BaSr2CaSb2O (space group I4mm), holes
functional: r2SCAN with spin–orbit coupling
remark: The undoped crystal's own electrons and holes change the coefficient by 10 μV/K or more up to 10¹⁸ per cm³ at 900 K, and the second set's often at heavier doping and lower temperature too. Those values hang on the gap, and on giving electrons and holes the same relaxation time. r2SCAN usually makes a gap too narrow. HSE06 gives these bands a gap of 1.27 eV
highest power factor over relaxation time (300 K): 5.0 ×10¹⁰ W/(m K² s)
highest power factor over relaxation time (600 K): 10 ×10¹⁰ W/(m K² s)
highest power factor over relaxation time (900 K): 17 ×10¹⁰ W/(m K² s)

BaMg2Si2O7 (space group C2/c), electrons
functional: HSE06 with spin–orbit coupling
highest power factor over relaxation time (300 K): 2.7 ×10¹⁰ W/(m K² s)
highest power factor over relaxation time (600 K): 7.6 ×10¹⁰ W/(m K² s)
highest power factor over relaxation time (900 K): 14 ×10¹⁰ W/(m K² s)

Sr3TeSe2 (space group Immm), holes
functional: r2SCAN with spin–orbit coupling
highest power factor over relaxation time (with a coefficient of at least 100 microvolt per K, 300 K): 4.0 ×10¹⁰ W/(m K² s)

chalcopyrite zinc silicon diphosphide (space group I-42d), holes
functional: HSE06 with spin–orbit coupling
highest power factor over relaxation time (300 K): 16 ×10¹⁰ W/(m K² s)
highest power factor over relaxation time (600 K): 50 ×10¹⁰ W/(m K² s)
highest power factor over relaxation time (900 K): 87 ×10¹⁰ W/(m K² s)